Calculated properties

Task: estimate the SevenNet-l3i5 (machine-learned potential) result for MgLaNi₂Si₂ (space group P3̄m1).
Answer: conventional cell volume 100.5 Å³ and number of atoms in the cell 6

Task: estimate the PET-OMat-S (machine-learned potential) result for bct In.
Answer: volume of the conventional unit cell 55.02 Å³, number of atoms in the cell 2 and volume per atom 27.51 Å³